Simulation summary

DFT (r2SCAN) predicts that FeAl2N3 (I-4m2) (temperature: 300) has a share of the heat-carrying phonons' scattering that is by four-phonon collisions at 300 K by the Boltzmann equation in r2SCAN of 2.7 % and a free path beyond which half of the heat is carried at 300 K by the Boltzmann equation in r2SCAN of 251.1 nm.